First-principles data

We ran r2SCAN with HSE06 band edges on Mn on W's site in Lu2WO6 (P212121) and found that its ZPL energy for electron capture by the -1 charge state is 3.01 eV, its lattice relaxation energy for electron capture by the -1 charge state is 1.05 eV, its mean phonon energy Eph for capture of an electron by the -1 charge state is 54 meV, its HR factor S, lower limit (e⁻ capture, charge state -1) is 19.7 and its free-to-bound emission peak (radiative electron capture, initial q = -1) is 1.96 eV.
We ran r2SCAN with HSE06 band edges on N on O's site in Ca2Al2Sn2O9 (Pbcn) (site 4c at 0 0.47 0.25) and found that its zero-phonon energy for hole capture at a centre of charge -1 is 2.90 eV, its reorganization energy for hole capture by the q = -1 defect is 1.07 eV, its average vibrational quantum for hole capture by a center of charge -1 is 54 meV, its lower limit on the Huang–Rhys factor for hole capture by a center of charge -1 is 19.7, its classical activation barrier to radiationless hole capture at a centre of charge -1 is 0.78 eV and its luminescence band maximum for radiative capture of a hole by the defect with charge -1 is 1.83 eV.
When a Se-on-Zn antisite (SeZn) in ordered ZnSe0.25S0.75 (P-43m) is calculated with HSE06, the zero-phonon energy for hole capture at a centre of charge -1 is 2.19 eV, the reorganization energy for hole capture by the q = -1 defect is 1.39 eV, the average vibrational quantum for hole capture by a center of charge -1 is 15 meV, the lower limit on the Huang–Rhys factor for hole capture by a center of charge -1 is 94.1, the classical activation barrier to radiationless hole capture at a centre of charge -1 is 0.11 eV and the luminescence band maximum for radiative capture of a hole by the defect with charge -1 is 0.80 eV.
We ran r2SCAN+rVV10 with HSE06 band edges on a H vacancy (VH) in C9H6CrO3 (P21/m) (crystallographic site 4f, (x, y, z) = (0.47, 0.14, 0.86)) (remark: further charges may be stable) and found that its zero-phonon energy for hole capture at a centre of charge -1 is 2.68 eV, its reorganization energy for hole capture by the q = -1 defect is 0.68 eV, its average vibrational quantum for hole capture by a center of charge -1 is 108 meV, its luminescence band maximum for radiative capture of a hole by the defect with charge -1 is 1.99 eV and its emission FWHM at room temperature for hole capture in charge state -1 is 0.65 eV.
We ran r2SCAN+rVV10 with HSE06 band edges on a Pd vacancy (VPd) in PdGeO4 (C2/m) and found that its ZPL energy for electron capture by the +1 charge state is 1.92 eV and its lattice relaxation energy for electron capture by the +1 charge state is 1.40 eV.
When Nb on Hf's site in HfZr3O8 (P1) is calculated with r2SCAN with HSE06 band edges, the zero-phonon energy for hole capture at a centre of charge 0 is 3.81 eV, the reorganization energy for hole capture by the q = 0 defect is 0.86 eV, the average vibrational quantum for hole capture by a center of charge 0 is 76 meV, the lower limit on the Huang–Rhys factor for hole capture by a center of charge 0 is 11.3 and the luminescence band maximum for radiative capture of a hole by the defect with charge 0 is 2.95 eV.
We ran r2SCAN with HSE06 band edges on Cl at the O position (ClO) in breyite (CaSiO3) (Wyckoff site 2i, x = 0.41, y = 0.38, z = 0.41) and found that its zero-phonon energy for hole capture at a centre of charge -1 is 4.32 eV, its reorganization energy for hole capture by the q = -1 defect is 1.62 eV, its average vibrational quantum for hole capture by a center of charge -1 is 64 meV, its lower limit on the Huang–Rhys factor for hole capture by a center of charge -1 is 25.4, its classical activation barrier to radiationless hole capture at a centre of charge -1 is 1.12 eV and its luminescence band maximum for radiative capture of a hole by the defect with charge -1 is 2.70 eV.
We ran r2SCAN with HSE06 band edges on a S-on-Ga antisite (SGa) in Ag2GaBS4 (I-4) and found that its ZPL energy for electron capture by the 0 charge state is 1.80 eV, its lattice relaxation energy for electron capture by the 0 charge state is 0.23 eV, its mean phonon energy Eph for capture of an electron by the 0 charge state is 36 meV, its classical electron capture barrier for charge state 0 is 2.65 eV, its free-to-bound emission peak (radiative electron capture, initial q = 0) is 1.57 eV and its full width at half maximum of the emission band at room temperature for electron capture at charge 0 is 0.28 eV.
We ran r2SCAN with HSE06 band edges on N at the O position (NO) in monoclinic ZnWO4 (Wyckoff position 4g (0.24, 0.12, 0.6)) (remark: further charges may be stable) and found that its ZPL energy for electron capture by the 0 charge state is 2.69 eV, its lattice relaxation energy for electron capture by the 0 charge state is 1.00 eV, its mean phonon energy Eph for capture of an electron by the 0 charge state is 71 meV, its HR factor S, lower limit (e⁻ capture, charge state 0) is 14.1, its classical electron capture barrier for charge state 0 is 0.70 eV and its free-to-bound emission peak (radiative electron capture, initial q = 0) is 1.68 eV.
We ran r2SCAN with HSE06 band edges on N at the O position (NO) in LiCl·H2O (Cmcm) (remark: further charges may be stable) and found that its ZPL energy for electron capture by the 0 charge state is 3.61 eV, its lattice relaxation energy for electron capture by the 0 charge state is 1.26 eV, its mean phonon energy Eph for capture of an electron by the 0 charge state is 80 meV, its HR factor S, lower limit (e⁻ capture, charge state 0) is 15.8, its classical electron capture barrier for charge state 0 is 1.09 eV and its free-to-bound emission peak (radiative electron capture, initial q = 0) is 2.35 eV.
We ran r2SCAN with HSE06 band edges on an Ag vacancy (VAg) in AgAuF4 (I4/mcm) (remark: further charges may be stable) and found that its ZPL energy for electron capture by the 0 charge state is 1.98 eV, its lattice relaxation energy for electron capture by the 0 charge state is 0.33 eV, its mean phonon energy Eph for capture of an electron by the 0 charge state is 38 meV, its HR factor S, lower limit (e⁻ capture, charge state 0) is 8.6, its classical electron capture barrier for charge state 0 is 2.11 eV and its free-to-bound emission peak (radiative electron capture, initial q = 0) is 1.66 eV.
We ran r2SCAN with HSE06 band edges on the O self-interstitial (O_i) in Ruddlesden-Popper Sr2SnO4 (I4/mmm) and found that its zero-phonon energy for hole capture at a centre of charge -2 is 2.32 eV, its reorganization energy for hole capture by the q = -2 defect is 1.05 eV, its average vibrational quantum for hole capture by a center of charge -2 is 33 meV, its lower limit on the Huang–Rhys factor for hole capture by a center of charge -2 is 31.6, its classical activation barrier to radiationless hole capture at a centre of charge -2 is 0.39 eV and its luminescence band maximum for radiative capture of a hole by the defect with charge -2 is 1.27 eV.
When N at the O position (NO) in BaCa2Si3O9 (P-1) (Wyckoff site 2i, x = 0.14, y = 0.86, z = 0.35) is calculated with r2SCAN with HSE06 band edges, the ZPL energy for electron capture by the 0 charge state is 4.40 eV, the lattice relaxation energy for electron capture by the 0 charge state is 1.41 eV, the mean phonon energy Eph for capture of an electron by the 0 charge state is 78 meV, the HR factor S, lower limit (e⁻ capture, charge state 0) is 18.1 and the free-to-bound emission peak (radiative electron capture, initial q = 0) is 2.99 eV.
When Fe at the In position (FeIn) in PrInO3 (Pnma) is calculated with r2SCAN with HSE06 band edges, the ZPL energy for electron capture by the +1 charge state is 2.82 eV.
When a Cs vacancy (VCs) in CsSb(PO4)2 (P-3) is calculated with r2SCAN with HSE06 band edges (remark: further charges may be stable), the ZPL energy for electron capture by the 0 charge state is 3.47 eV, the lattice relaxation energy for electron capture by the 0 charge state is 1.34 eV, the mean phonon energy Eph for capture of an electron by the 0 charge state is 97 meV, the HR factor S, lower limit (e⁻ capture, charge state 0) is 13.9, the classical electron capture barrier for charge state 0 is 0.84 eV and the free-to-bound emission peak (radiative electron capture, initial q = 0) is 2.13 eV.
We ran r2SCAN+rVV10 with HSE06 band edges on interstitial Br in CsCdBr3 (P63/mmc) and found that its ZPL energy for electron capture by the 0 charge state is 2.29 eV, its lattice relaxation energy for electron capture by the 0 charge state is 1.04 eV, its mean phonon energy Eph for capture of an electron by the 0 charge state is 17 meV, its classical electron capture barrier for charge state 0 is 0.38 eV, its free-to-bound emission peak (radiative electron capture, initial q = 0) is 1.26 eV and its full width at half maximum of the emission band at room temperature for electron capture at charge 0 is 0.55 eV.
When Ni at the Ta position (NiTa) in Sr2CoTaO6 (Fm-3m) is calculated with r2SCAN with HSE06 band edges (remark: further charges may be stable), the ZPL energy for electron capture by the -1 charge state is 2.10 eV, the lattice relaxation energy for electron capture by the -1 charge state is 0.29 eV, the free-to-bound emission peak (radiative electron capture, initial q = -1) is 1.81 eV and the full width at half maximum of the emission band at room temperature for electron capture at charge -1 is 0.29 eV.
When La at the Y position (LaY) in Y6SeO12 (R-3) is calculated with r2SCAN with HSE06 band edges (remark: further charges may be stable), the zero-phonon energy for hole capture at a centre of charge -4 is 2.40 eV, the reorganization energy for hole capture by the q = -4 defect is 0.70 eV, the average vibrational quantum for hole capture by a center of charge -4 is 42 meV, the lower limit on the Huang–Rhys factor for hole capture by a center of charge -4 is 16.6, the classical activation barrier to radiationless hole capture at a centre of charge -4 is 1.02 eV and the luminescence band maximum for radiative capture of a hole by the defect with charge -4 is 1.69 eV.
When Si at the Sb position (SiSb) in LiSbF6 (R-3) is calculated with r2SCAN with HSE06 band edges, the ZPL energy for electron capture by the 0 charge state is 3.49 eV, the lattice relaxation energy for electron capture by the 0 charge state is 2.70 eV, the mean phonon energy Eph for capture of an electron by the 0 charge state is 64 meV, the HR factor S, lower limit (e⁻ capture, charge state 0) is 42.0 and the classical electron capture barrier for charge state 0 is 0.06 eV.
We ran r2SCAN with HSE06 band edges on O vacancy in Rb2Na3ReO6 (C2/m) (site 4i at 0.3 0 0.67) (remark: further charges may be stable) and found that its zero-phonon energy for hole capture at a centre of charge +1 is 2.19 eV, its reorganization energy for hole capture by the q = +1 defect is 0.77 eV, its average vibrational quantum for hole capture by a center of charge +1 is 81 meV, its lower limit on the Huang–Rhys factor for hole capture by a center of charge +1 is 9.5, its classical activation barrier to radiationless hole capture at a centre of charge +1 is 0.66 eV and its luminescence band maximum for radiative capture of a hole by the defect with charge +1 is 1.42 eV.
We ran r2SCAN with HSE06 band edges on an O vacancy (VO) in Ca2ZnO3 (Cmc21) (Wyckoff position 4a (0, 0.37, 0.05)) (remark: further charges may be stable) and found that its zero-phonon energy for hole capture at a centre of charge +1 is 2.45 eV, its reorganization energy for hole capture by the q = +1 defect is 1.24 eV, its average vibrational quantum for hole capture by a center of charge +1 is 38 meV, its lower limit on the Huang–Rhys factor for hole capture by a center of charge +1 is 32.5, its classical activation barrier to radiationless hole capture at a centre of charge +1 is 0.29 eV and its luminescence band maximum for radiative capture of a hole by the defect with charge +1 is 1.21 eV.
When Sb at the Se position (SbSe) in AlSiSe3 (P-31m) is calculated with r2SCAN+rVV10 with HSE06 band edges, the zero-phonon energy for hole capture at a centre of charge -1 is 1.53 eV, the reorganization energy for hole capture by the q = -1 defect is 0.42 eV, the average vibrational quantum for hole capture by a center of charge -1 is 36 meV, the lower limit on the Huang–Rhys factor for hole capture by a center of charge -1 is 11.8, the classical activation barrier to radiationless hole capture at a centre of charge -1 is 0.73 eV and the luminescence band maximum for radiative capture of a hole by the defect with charge -1 is 1.11 eV.
We ran r2SCAN with HSE06 band edges on Ni at the Ca position (NiCa) in orthorhombic Ca2Si (4c position, (x, y, z) = (0.15, 0.25, 0.58)) and found that its ZPL energy for electron capture by the 0 charge state is 0.38 eV, its lattice relaxation energy for electron capture by the 0 charge state is 0.16 eV, its mean phonon energy Eph for capture of an electron by the 0 charge state is 23 meV, its HR factor S, lower limit (e⁻ capture, charge state 0) is 6.7, its classical electron capture barrier for charge state 0 is 0.08 eV and its free-to-bound emission peak (radiative electron capture, initial q = 0) is 0.23 eV.
When an O vacancy (VO) in AgBiCr2O8 (I-4) (Wyckoff position 8g (0.12, 0.24, 0.42)) is calculated with r2SCAN with HSE06 band edges (remark: further charges may be stable; By its imaginary polar vibration the perfect crystal would distort at 0 K, and these numbers are for the undistorted form), the zero-phonon energy for hole capture at a centre of charge +1 is 1.63 eV, the reorganization energy for hole capture by the q = +1 defect is 0.85 eV, the average vibrational quantum for hole capture by a center of charge +1 is 48 meV, the lower limit on the Huang–Rhys factor for hole capture by a center of charge +1 is 17.9, the classical activation barrier to radiationless hole capture at a centre of charge +1 is 0.18 eV and the luminescence band maximum for radiative capture of a hole by the defect with charge +1 is 0.77 eV.